Simulation summary

When ordered Hg0.5Cd0.5I2 in No. 50 is calculated with r2SCAN, the effective hole mass m_h* along the direction of largest mass is 1.40 m_e, the separation ΔE between the top valence band and the next lower band at the hole band edge is 0.00 eV, the minimum CB to CB+1 separation ΔE_min around the CBM is 0.72 eV, the closest approach in energy of the top valence band to the next lower band around the VBM is 0.00 eV, the energy separation between the CBM and the opposite-spin conduction band edge is 0.00 eV and the energy separation between the VBM and the opposite-spin valence band edge is 0.00 eV.
When SnTa2O6 in No. 162 is calculated with r2SCAN+rVV10, the effective hole mass m_h* along the direction of largest mass is 0.70 m_e, the separation ΔE between the top valence band and the next lower band at the hole band edge is 2.69 eV, the minimum CB to CB+1 separation ΔE_min around the CBM is 0.01 eV and the closest approach in energy of the top valence band to the next lower band around the VBM is 2.60 eV.